Simulation summary

1. P-6m2 MoP(10-11) on R-3m B(10-11): r2SCAN+rVV10 shortest interatomic distance across the interface 2.08 angstrom
2. P4/mmm MnPd(001) on Cmc21 BaMgF4(010): r2SCAN+rVV10 shortest interatomic distance across the interface 2.54 angstrom, interface dipole Δ 0.79 eV